IrCo$_7$ (No. 225) was studied in DFT-PBEsol, where its B$_0$ equals 238 GPa.
Within r2SCAN+rVV10, La$_4$B$_4$Br$_5$ (No. 12) is found to have a B$_0$ of 28 GPa.